First-principles data

Crystal & Space group & Method & Highest polar LO phonon frequency [1/cm] \\
\hline
VZnF6 & P-1, no. 2 & r²SCAN+U and HSE06 & 737 \\
MoTiCrO6 & P4_2nm, no. 102 & r²SCAN+U and HSE06 & 809 \\
BeSeO3·H2O & P2_12_12_1, no. 19 & DFT (r2SCAN) & 3409 \\
Pd3TlO4 & Fm-3m, no. 225 & DFT (r2SCAN) & 626 \\
IrNiAgF6 & P-31c, no. 163 & r²SCAN+U and HSE06 & 538 \\